According to r2SCAN+rVV10, the (103) face of SnTe3 (space group P4/mmm, #123) has a specific surface energy of 0.33 J/m².
According to r2SCAN+rVV10, amorphous HfO2-doped Al2O3 (24.6 mol% HfO2) (remark: a learned potential made the glass) has an electronic dielectric constant εel of 3.08 and a total static dielectric constant of 10.4.
According to r2SCAN with HSE06 band edges, S vacancy in 4H-ZnS (space group P63mc) (site 2b at 1/3 2/3 0.44, in the growth that favours it most) has a formation energy in the +2 charge state with the Fermi level at the valence band maximum of -1.13 eV, a formation energy in the +1 charge state with the Fermi level at the valence band maximum of 0.86 eV, a formation energy in the 0 charge state with the Fermi level at the valence band maximum of 2.07 eV, a formation energy in the -1 charge state with the Fermi level at the valence band maximum of 5.07 eV and a formation energy in the -2 charge state with the Fermi level at the valence band maximum of 8.12 eV.
At the r2SCAN+rVV10 with HSE06 band edges level, an Ag-on-Zn antisite defect in Ag2SnTe4Zn (space group I-4, #82) shows an acceptor ionization energy (0/1−) of 0.09 eV and an E_CBM - E(0/1−) of 0.79 eV.
According to r2SCAN meta-GGA, As2CaGa2O7 (space group R32, #155) has a single-crystal elastic constant C11 of 141 GPa, a single-crystal elastic constant C12 of 76.6 GPa, a single-crystal elastic constant C13 of 30.9 GPa, a single-crystal elastic constant C33 of 101 GPa, a single-crystal elastic constant C44 of 13.9 GPa and a single-crystal elastic constant C14 of 5.9 GPa.
At the r2SCAN meta-GGA level, Al4Cu2La3 (space group C2/m, #12) shows an average Bader volume of La of 24.7 Å³, an average Bader volume of Cu of 23.9 Å³ and an average Bader volume of Al of 21.5 Å³.
At the PBEsol + SOC level, TaW (space group Cmmm, #65) shows an a-axis resistivity at room temperature of 7.0 μΩ·cm, a ρb(300 K) of 6.9 μΩ·cm and a c-axis resistivity at room temperature of 6.9 μΩ·cm.
At the PBEsol, for the best-conducting or the mean polarisation level, NiSiSr2 (space group R3m, #160) (wavelength: 555, thickness: 200) (remark: above a zero of ε1 at 3.42 eV that is too damped to count) shows a lowest plasmon energy (best-conducting or mean polarization) of 10.53 eV.
At the r2SCAN meta-GGA level, CuAg3Cd2Ge2S4Se4 (space group C2) shows a ΔEf of -0.41 eV/atom.
According to r2SCAN meta-GGA, RhSn2Ti6 (space group P-62m, #189) has a DOS at EF with SOC of 0.84 per eV per atom.
According to r2SCAN with HSE06 band edges, an Al-for-Mg substitution in double perovskite Ba2MgO6W (space group Fm-3m, #225) (growth conditions most conducive to defect formation) (remark: further charges may be stable) has a formation energy in the +1 charge state with the Fermi level at the valence band maximum of -2.87 eV and a formation energy in the 0 charge state with the Fermi level at the valence band maximum of 0.91 eV.
According to r2SCAN meta-GGA, CoMgSi (space group Pnma, #62) (remark: metallic, and in good metals electrons carry most of the heat) has a B/G of 1.95, a longitudinal wave velocity of 6.93 km/s, a shear-wave speed cs of 3.82 km/s, a vm of 4.26 km/s, a ΘD of 530 K and a minimal lattice thermal conductivity (k_min) of 1.4 W/(m K).